We ran r2SCAN on Ga1 In4 N2 Sb3 in #160 and found that its cell volume (hexagonal axes) is 757.1 Å³, its number of atoms in the cell is 30 and its volume per atom is 25.24 Å³.

When Np1 O4 Pr1 in #166 is calculated with r2SCAN, the cell volume (hexagonal axes, Z = 3) is 246.2 Å³.

We ran PBEsol on O1 Sc4 in #64 and found that its cell volume (20 atoms) is 373.2 Å³.

We ran MACE-MPA-0 (machine-learned potential) on As3 Ga2 In2 Sb1 in #42 and found that its cell volume is 902.7 Å³ and its number of formula units Z is 4.

We ran r2SCAN+U on KCoO2 in Pna21 and found that its cell volume is 244.6 Å³ and its number of atoms in the cell is 16.

When Ti2InN MAX phase is calculated with PET-OMAD-S (machine-learned potential), the cell volume is 112.1 Å³ and the number of formula units Z is 2.

When Mg3BiAs2P in Pmmm is calculated with r2SCAN+rVV10, the cell volume (7 atoms) is 153.0 Å³ and the volume per atom is 21.86 Å³.

We ran r2SCAN on Cd1 Se3 Te1 Zn3 in #156 and found that its cell volume (8 atoms) is 204.7 Å³.